PBEsol+DMFT run on Mg1 Rh1 Sc2 (space group P4/mmm) finished: linear specific heat coefficient γ = 7.292 mJ/(mol K²)
PBEsol+DMFT run on MoZn2Al (space group P4/mmm), +4.5% shear strain between [100] and [001] finished: linear specific heat coefficient γ = 7.832 mJ/(mol K²)
PBEsol+DMFT run on Mg1 Pd4 Pt1 (space group Cmmm), (010) face, 5.8 Å thick film finished: linear specific heat coefficient γ = 14.532 mJ/(mol K²)
PBEsol+DMFT run on Al1 Ni1 W2 (space group Pmm2), constrained to the W2IrNi lattice finished: linear specific heat coefficient γ = 11.340 mJ/(mol K²)
PBEsol+DMFT run on Co2 Nb1 Si2 (space group I4/mmm) finished: linear specific heat coefficient γ = 6.525 mJ/(mol K²)
PBEsol+DMFT run on Au1 Nb2 Pt1 (space group P4/mmm) finished: linear specific heat coefficient γ = 6.860 mJ/(mol K²)
PBEsol+DMFT run on Co1 Cu4 Pt2 (space group Immm) finished: linear specific heat coefficient γ = 79.10 mJ/(mol K²)
PBEsol+DMFT run on Al6 Fe5 (space group Immm) finished: linear specific heat coefficient γ = 96.05 mJ/(mol K²)
PBEsol+DMFT run on La1 Ni1 O2 (space group P4/mmm) finished: linear specific heat coefficient γ = 30.736 mJ/(mol K²)
PBEsol+DMFT run on molybdenum monoarsenide (MoAs) (space group P-6m2) finished: linear specific heat coefficient γ = 2.396 mJ/(mol K²)
PBEsol+DMFT run on CoPdNi4 (space group P3m1), +2.4% uniaxial strain along [11-20], other dimensions held finished: linear specific heat coefficient γ = 127.86 mJ/(mol K²)
PBEsol+DMFT run on Al1 Ta1 Ti2 (space group P4/mmm) finished: linear specific heat coefficient γ = 10.688 mJ/(mol K²)
PBEsol+DMFT run on Ti2MoZr6N3 (space group C2/m) finished: linear specific heat coefficient γ = 28.79 mJ/(mol K²)
PBEsol+DMFT run on CoN (space group F-43m), -1.5% uniaxial strain along [110] finished: linear specific heat coefficient γ = 5.114 mJ/(mol K²)
PBEsol+DMFT run on nickel sulphide (NiS) (space group Fm-3m) finished: linear specific heat coefficient γ = 4.292 mJ/(mol K²); vs experiment: NiS (nickel arsenide structure, P63/mmc): Sommerfeld coefficient 7.12 mJ/(mol K²) (metallic phase stabilised by non-stoichiometry)
PBEsol+DMFT run on RuTlTeO6 (space group P312) finished: linear specific heat coefficient γ = 62.460 mJ/(mol K²)